First-principles data

tetragonal titanium trialuminide (001)/cubic cadmium selenide (100) junction / r²SCAN+rVV10 (remark: this method failed a lab check: work of separation) / interface separation energy: 1.79 J/m2